Calculated properties

When CsBC₂F₈ (P2₁/m) is calculated with r²SCAN, the mean electron mass is 1.10 electron masses. We ran r2SCAN+rVV10 on Na2HgZrSe4 (P2/m) and found that its mean electron mass is 0.62 electron masses. When ZrSnP₂O₈ (C2/m) is calculated with r²SCAN, the mean electron mass is 2.70 electron masses. When Ni₅Ta₃Sb₅ (C2) is calculated with r²SCAN, the mean electron mass is 0.80 electron masses. When NaSbO2 (C2/c) is calculated with TPSS, the mean electron mass is 0.47 electron masses. When ZrMo2O8 (P-3m1) is calculated with r²SCAN, the mean electron mass is 0.96 electron masses. When CdMgCs₂As₂ (P4̄m2) is calculated with r2SCAN+rVV10, the mean electron mass is 0.28 electron masses. When Sc₂LuLaSe₆ (P3m1) (-1.5% [11̄00] uniaxial strain) is calculated with PBEsol (remark: doubtful), the mean electron mass is 0.47 electron masses. We ran r2SCAN+rVV10 on C18H16N14O2Zn (P-1) and found that its mean electron mass is 2.70 electron masses. When ZrCaSeO₆ (P312) ((112̄0) biaxial strain, ε = +1.6%) is calculated with GLLB-SC, the mean electron mass is 0.73 electron masses. We ran r2SCAN+rVV10 on KCs₂BP₂ (C2/m) and found that its mean electron mass is 0.97 electron masses. We ran r²SCAN on Mg2TeSe (R-3m) and found that its mean electron mass is 0.27 electron masses. When Pb₂BO₃Br (P321) is calculated with AM05 (remark: doubtful), the mean electron mass is 0.97 electron masses. When RbCsGe₂F₆ (Pm) is calculated with LDA (remark: doubtful), the mean electron mass is 1.59 electron masses. When CaNi4O8 (R-3m) is calculated with r2SCAN+U, the mean electron mass is 2.30 electron masses. We ran HSE06 on CoCaNaH₆ (F4̄3m) and found that its mean electron mass is 0.70 electron masses. When CdGeTeO₆ (P312) is calculated with r²SCAN, the mean electron mass is 0.29 electron masses. When Co₂VNbGe₂ (Pm) is calculated with r²SCAN, the mean electron mass is 0.50 electron masses. We ran r²SCAN on TaCr₂Na₂Se₆ (C2/m) and found that its mean electron mass is 1.70 electron masses. When CdBeSSe (R3m) is calculated with PBEsol, the mean electron mass is 0.17 electron masses. We ran r2SCAN+rVV10 on C₁₂H₃₂Se₂Si₄ (P1̄) and found that its mean electron mass is 1.40 electron masses. We ran PBEsol on AgK₂Cs₃Sb₂ (R3̄m) and found that its mean electron mass is 0.18 electron masses. We ran PBEsol on Al4BN5 (R3m) and found that its mean electron mass is 0.38 electron masses. When Rb4Ce3TbS8 (R-3m) is calculated with r2SCAN+rVV10, the mean electron mass is 1.10 electron masses. We ran r2SCAN+rVV10 on CdKRb₂Cl₅ (Immm) and found that its mean electron mass is 0.50 electron masses. We ran GLLB-SC on C4Cl4S3 (P-1) (at 4.5 GPa) and found that its mean electron mass is 1.30 electron masses. When Al5P3As2 (C2) is calculated with LDA (remark: doubtful), the mean electron mass is 0.31 electron masses. We ran PBEsol+D3(BJ) on Li2GeTe3 (Cm) (Cm order) and found that its mean electron mass is 0.18 electron masses. We ran r²SCAN on InScO₃ (Pmn2₁) (cell parameters taken from YScO₃) and found that its mean electron mass is 0.35 electron masses. We ran r²SCAN on Zr₂FeS₄ (Cm) and found that its mean electron mass is 1.50 electron masses. When Cu3V2O8 (P21/c) is calculated with r²SCAN, the mean electron mass is 14.00 electron masses. When Pd₃BaNa₄F₁₂ (Im3̄) is calculated with r²SCAN, the mean electron mass is 37.00 electron masses.